r²SCAN predicts that RuInSn2 in Cmcm has a resistivity times mean free path along worst axis of 40.1 ×10⁻¹⁶ Ω m².
a search for surface states (r2SCAN) gives Nd2ZnPtO6 in P21/c (remark: may differ on a face or cut of like energy; 4f levels left out) a calculated reach of empty surface states into the gap of 0.12 eV, a calculated reach of filled surface states into the gap of 0.15 eV and a calculated part of the gap that surface states fill of 0.27 eV.
HSE gives GaAl7N8 in Cm a calculated band gap of 5.23 eV.
r²SCAN predicts that Sr2CaAg9 in R-3m has a unscreened plasma energy of free electrons of 4.07 eV, a least unscreened plasma energy over polarisations of 3.86 eV, a lowest plasmon of 3.47 eV, a width of clear window above plasmon of 0.00 eV, a plasmonic quality −ε1/ε2 at 633 nm of 2.2 and a sunlight absorbed by an opaque piece of 21 %.
r²SCAN gives MgZrWO6 in P42nm (remark: signs depend on the cell's orientation) an electrons' part of the Pockels coefficient (r33) of -1.02 pm/V, an electrons' part of the Pockels coefficient (r51) of 0.15 pm/V and an electrons' part of the Pockels coefficient (r13) of 0.16 pm/V.
r²SCAN gives Y3Ni7Si4 in C2/m a mean Bader charge (Y) of 1.68 e, a mean Bader charge (Ni) of -0.53 e and a mean Bader charge (Si) of -0.33 e.
r²SCAN predicts that half-Heusler MgPtSb in F-43m (+0.5% biaxial strain in the (110) plane) has a density of states within about 0.2 eV of the Fermi level of 0.393 states/eV per atom, a mean Fermi velocity of 8.417 10⁵ m/s, an energy relative to the unstrained cell of 0.506 meV/atom and a mean in-plane stress, positive in tension of 0.760 GPa.
r²SCAN predicts that BiRuO4 in P21/c (remark: elastically unstable) has an elastic constant (C11) of 211 GPa, an elastic constant (C12) of 97.3 GPa, an elastic constant (C13) of 73.6 GPa, an elastic constant (C22) of 264 GPa, an elastic constant (C23) of 115 GPa and an elastic constant (C33) of 258 GPa.
r²SCAN gives ZnGa5Al4 in I4 a resistivity times mean free path along worst axis of 10.7 ×10⁻¹⁶ Ω m².
r²SCAN predicts that Ca4Ag5Ge3 in Cm has a formation energy of -0.46 eV per atom.
r²SCAN gives LaYBi2O4Se2 in Amm2 a mean distance from Y to its 4 nearest neighbours of 2.262 Å.
r2SCAN+rVV10 predicts that amorphous B50N50 (density 2.735 g/cm³) (remark: a learned potential made the glass) has a pressure of 3.8 GPa.
r2SCAN+U predicts that MnGeO2(BO3) in P21/c has a density of 4.97 g/cm³ and an energy above competing phases of 22 meV/atom.
r2SCAN+rVV10 gives BiPdTe in Pmn21 a mean Bader charge (Bi) of 0.51 e, a mean Bader charge (Pd) of -0.35 e and a mean Bader charge (Te) of -0.16 e.
r2SCAN+U gives Ca5Pb9MnSi9O33 in P-6 an electron density of states mass of 9.8 m_e, an effective density of conduction states at 300 K of 7.7e+20 per cm³, a distance to the next conduction band of its spin of 0.26 eV, a distance to the conduction bottom of the other spin of 0.01 eV, a hole mass of 45 m_e and a hole density of states mass of 10 m_e.
r2SCAN+rVV10 gives Rb2YGaCl6 in R-3 a quadrupole coupling size (Cl) of 8.16 MHz and a highest NQR line (Cl) of 4.10 MHz.
r²SCAN predicts that Sc8Si3Te4S in R-3m has a bulk modulus of 75 GPa.
r²SCAN gives LaCuW2O8 in P-1 a bulk over shear modulus of 2.36, a longitudinal sound speed of 4.40 km/s, a transverse sound speed of 2.29 km/s, a mean sound speed of 2.56 km/s, a Debye temperature of 317 K and a minimum lattice thermal conductivity of 0.86 W/(m K).
r²SCAN predicts that La3Au8In3 in Immm has an absorption of a small sphere in water (400 to 700 nm) of 22 μm²/μm³ and an absorption of a small sphere in water (700 to 1350 nm) of 4.2 μm²/μm³.
r²SCAN gives BiIn2TaO8 in Cmmm a rms displacement at 298 K (Ta, a) of 0.055 Å, a rms displacement at 298 K (Ta, b) of 0.098 Å, a rms displacement at 298 K (Ta, c) of 0.058 Å, a rms displacement at 298 K (O, a) of 0.082 Å, a rms displacement at 298 K (O, b) of 0.097 Å and a rms displacement at 298 K (O, c) of 0.071 Å.
r²SCAN predicts that the (10-10) surface of TbZnSn in P63/mmc (ending in 0.5 Tb (out of 2 Tb) over Zn (out of ZnSn), Sn (out of ZnSn), 1.5 Tb (out of 2 Tb) and ZnSn) has a work function of 3.18 eV.
r²SCAN predicts that RhPt2Ag in R-3m has a mean Bader charge (Rh) of 0.19 e, a mean Bader charge (Pt) of -0.19 e and a mean Bader charge (Ag) of 0.19 e.
r2SCAN+rVV10 predicts that P4/mmm TiAl(110) on Fm-3m Cu(100) has a work of separation of 3.18 J/m², a shortest distance across of 2.41 Å and a contact potential of -0.37 eV.
r2SCAN+rVV10 predicts that SrRu4Bi12 in Im-3 has a reflectance (450 nm) of 56 %, a reflectance (550 nm) of 60 %, a reflectance (633 nm) of 59 % and a reflectance (650 nm) of 59 %.
r²SCAN gives PbZrO3 in Pba2 a mean longitudinal polar phonon of 47 meV.
r²SCAN predicts that MgHfN2 in Pnma (at 600 K) has a median free path (heat carriers) of 77 nm, a median speed (heat carriers) of 3.1 km/s and a median lifetime (heat carriers) of 20 ps.
r²SCAN gives NiCu3Au2 in Cmmm a reflectance (450 nm) of 58 %, a reflectance (550 nm) of 65 %, a reflectance (633 nm) of 69 % and a reflectance (650 nm) of 70 %.
r2SCAN+U gives Pu2TeF4 in R-3m a calculated least direct gap of 0.75 eV and a calculated band gap with spin-orbit coupling of 0.75 eV.
Boltzmann equation in r2SCAN+rVV10 gives Cu2ZnSiTe2S2 in C2 a share of the lattice thermal conductivity that is tunnelling between modes at 300 K by the Boltzmann equation in r2SCAN of 1.21 %, a ratio of the best direction's lattice thermal conductivity to the worst's at 300 K by the Boltzmann equation in r2SCAN of 1.08, a lattice thermal conductivity in its worst direction at 300 K by the Boltzmann equation in r2SCAN of 5.88 W/(m K), a mean width of the phonons, as a share of their frequency, at 300 K by the Boltzmann equation in r2SCAN of 2.10 % and a mean lattice thermal conductivity at 300 K by the Boltzmann equation in r2SCAN of 6.14 W/(m K).
PET-OMAD-S (machine-learned potential) gives MgHgI2 in P63/mmc a volume of 39.9 Å³ per atom.
r²SCAN gives SrIr2Si2 in I4/mmm a shear modulus of 92.0 GPa, a Young's modulus of 218 GPa, a Poisson ratio of 0.18, a density of 9.84 g/cm³, a hydrostatic bulk modulus of 103 GPa and a universal anisotropy index of 0.81.
r²SCAN predicts that Ag2MgSiS4 in I-42m has an electron Frohlich coupling of 0.553, an electron polaron binding of 24 meV, an electron polaron mass of 0.28 m_e, a hole Frohlich coupling of 1.30, a hole polaron binding of 57 meV and a hole polaron mass of 1.8 m_e.